DFT results

| formula | space group | method | remark | magnetic moment [μB/formula unit] |
|---|---|---|---|---|
| orthorhombic GdMn₂O₅ | - | r²SCAN | - | 0.00 |
| Heusler Co₂FeGe | - | LAK | - | 6.00 |
| zinc chloride | Fd3̄m | r²SCAN | - | 0.00 |
| Fe8Pt | I4/mmm | r²SCAN | - | 22.43 |
| Ta₂MoO₆ | P3̄1m | HSE03 | other calculations of this phase find no net moment | 3.99 |
| Cs2KVCl6 | Fm-3m | r²SCAN | another spin order may be lower | 2.0 |
| K₂Dy₄Cu₄S₉ | C2/m | GGA-PBE | 4f moments left out | 0.00 |
| SrRu2B2 | Fddd | GGA-PBE | - | 0.00 |
| NaCu₂S₂ | Pnnm | r2SCAN+rVV10 | - | 0.00 |
| BaWC2 | Cmce | r2SCAN+rVV10 | - | 0.00 |
| CoFeSiO4 | Cc | r2SCAN+U | - | 0.00 |
| silver indium telluride | P4/mmm | r²SCAN | - | 0.00 |
| Ca₂MnO₃ | Immm | LDA | other calculations of this phase find no net moment | 3.26 |
| CuSi₃₅C₃₆ | P3m1 | r²SCAN | - | 0.00 |
| Fe₆AgNi | P6̄m2 | GGA-PBEsol | doubtful; another spin order may be lower | 11.13 |
| HgUO4 | Cmmm | r2SCAN+rVV10 | - | 0.00 |
| LiFeVO₄ | Pnma | r2SCAN+U | - | 0.00 |
| rock-salt gadolinium nitride | - | PBE+U | - | 7.0 |
| Sr3Hf3O6(BO3)2 | P-62m | r²SCAN | - | 0.00 |
| LaPtNi₄ | Cmmm | r2SCAN+rVV10 | - | 1.73 |
| K₂Fe(CO₃)(PO₄) | P2₁/m | r2SCAN+U | - | 0.00 |
| Fe2Co3Pt4 | C2/m | HSE | - | 14.22 |
| BiSbScFeO6 | R3 | LDA | another spin order may be lower | 5.0 |
| MnIrAl₂ | P4/mmm | GGA-PBE | - | 1.62 |
| Ce₂Ni₃Si₅ | Ibam | r²SCAN | - | 0.00 |
| Nb7Pb2C6 | P-3m1 | r²SCAN | - | 0.00 |
| barium germanate | P2₁/c | r²SCAN | - | 0.00 |
| CaPt₃As | P4/nmm | r²SCAN | - | 0.00 |
| CsSc₅S₈ | C2/m | r²SCAN | - | 0.00 |
| Ni₂Pd₆Au | C2/m | r²SCAN | - | 3.59 |
| MnFe2Al4 | R-3m | MS-PBEl | - | 0.00 |
| Hf₃NiPt₂AlSnSb | Imm2 | r²SCAN | - | 0.00 |